First-principles data

At the r²SCAN level, Pb in place of Ge or Si at the interface of Ge on Si(111) (1.95×10¹⁴ per cm²) shows an E_seg (from bulk Si) of -0.08 eV, an E_seg (from bulk Ge) of -0.10 eV, a transfer energy from bulk Si to bulk Ge of 0.02 eV and a change in the band-edge discontinuities (Ge side minus Si side) of -0.02 eV.
At the r²SCAN level, the O interstitial at the interface between the Si layer and the underlying Si0.75Ge0.25(001) (sheet concentration of 0.83×10¹⁴ atoms/cm²) (remark: the alloy is an ordered stand-in; a nearly equal site gives another shift) shows a bulk-to-interface segregation energy ΔE_seg (Si0.75Ge0.25 bulk reference) of 0.01 eV, an E_seg (from bulk Si) of -0.05 eV and a shift in band alignment of silicon with respect to Si0.75Ge0.25 of 0.00 eV.
At the r²SCAN level, antimony substituted for germanium or silicon at the interface of Si0.75Ge0.25 grown on Si(001) (sheet concentration of 0.84×10¹⁴ atoms/cm²) (remark: the alloy is an ordered stand-in) shows an E_seg (from bulk Si) of -0.03 eV and a bulk-to-interface segregation energy ΔE_seg (Si0.75Ge0.25 bulk reference) of 0.01 eV.
According to r²SCAN, NiGe(010) film on Ge(001) substrate, Zr on the Ni site at the interface (sheet concentration of 1.55×10¹⁴ atoms/cm²) (remark: another sort of site lies lower; a lone dopant may differ; an idealized interface; this method failed its lab check) has a bulk-to-interface segregation energy ΔE_seg (NiGe bulk reference) of -1.40 eV.
According to HSE, Sn in place of Si at the interface of GaP on Si(001) (1.69×10¹⁴ per cm²) has an E_seg (from bulk Si) of -0.08 eV and a change in ΔE_v and ΔE_c (GaP − Si) of 0.03 eV.
According to r²SCAN, Zn in place of Ge or Si at the interface of Ge on Si(001) (1.69×10¹⁴ per cm²) has an E_seg (from bulk Si) of -0.81 eV, an E_seg (from bulk Ge) of 0.12 eV and a transfer energy from bulk Si to bulk Ge of -0.92 eV.
At the r²SCAN level, NiSi2(001) film on Si(001) substrate, Pt on the Ni site at the interface (sheet concentration of 1.69×10¹⁴ atoms/cm²) (remark: an idealized interface; this method failed its lab check) shows a bulk-to-interface segregation energy ΔE_seg (NiSi2 bulk reference) of -0.13 eV and a Schottky barrier height change for electrons relative to the clean interface of -0.04 eV.
At the r²SCAN level, Ag(111)/Si(111) interface with In on the Si site (sheet concentration of 1.95×10¹⁴ atoms/cm²) (remark: another sort of site lies lower; a lone dopant may differ; an idealized interface; this method failed its lab check) shows an E_seg (from bulk Si) of -0.61 eV and a Schottky barrier height change for electrons relative to the clean interface of -0.05 eV.
At the HSE level, substitutional Zn on the Ga or In site at the In0.25Ga0.75As/GaAs(001) heterointerface (sheet concentration of 1.56×10¹⁴ atoms/cm²) shows a bulk-to-interface segregation energy ΔE_seg (GaAs bulk reference) of -0.13 eV, a bulk-to-interface segregation energy ΔE_seg (In0.25Ga0.75As bulk reference) of 0.03 eV and a partitioning energy (bulk In0.25Ga0.75As minus bulk GaAs) of -0.16 eV.
According to r²SCAN, selenium substituting for phosphorus at the Au(001)/InP(001) interface (sheet concentration of 0.72×10¹⁴ atoms/cm²) (remark: the reference site may not be converged; an idealized interface; this method failed its lab check on Si and Ge) has a bulk-to-interface segregation energy ΔE_seg (InP bulk reference) of -0.64 eV.
According to HSE, antimony replacing germanium or silicon at the interface between the Ge layer and the Si0.25Ge0.75(001) substrate (sheet concentration of 1.59×10¹⁴ atoms/cm²) (remark: the alloy is an ordered stand-in) has a bulk-to-interface segregation energy ΔE_seg (Si0.25Ge0.75 bulk reference) of 0.01 eV, an E_seg (from bulk Ge) of -0.03 eV and an energy to move the impurity from the Si0.25Ge0.75 interior to the germanium interior of 0.04 eV.
According to r²SCAN, P segregated at the SiO2/Si(111) interface on the Si site, graded interface model (sheet concentration of 0.65×10¹⁴ atoms/cm²) (remark: a nearly equal site gives another shift; an idealized interface; this method failed its lab check) has an E_seg (from bulk Si) of -0.08 eV.
At the HSE level, C in place of Ge at the interface of GeO2 on Ge(001) (1.55×10¹⁴ per cm²) (remark: an idealized interface; this method failed its lab check) shows an E_seg (from bulk Ge) of -0.78 eV and an electron potential energy step due to the dopant, GeO2 side minus Ge side of 0.01 eV.